Ni2Rh4IrPt (space group P4/mmm) by r²SCAN => reflectance (450 nm) 73 %, reflectance (550 nm) 78 %, reflectance (633 nm) 77 %, reflectance (650 nm) 77 %
Y2MgTe3 (space group R-3c) by r2SCAN+rVV10 => reflectance (450 nm) 24 %, reflectance (550 nm) 14 %, reflectance (633 nm) 28 %, reflectance (650 nm) 30 %